DFT results

At the PET-OMAD-S (machine-learned potential) level, TiSiC2 in Pmn2_1 shows a volume of the conventional unit cell (Z = 2) of 92.86 Å³. At the r²SCAN level, Cu3Si5P8 in P-4 shows a volume of the conventional unit cell (Z = 1) of 284.2 Å³ and a volume per atom of 17.76 Å³.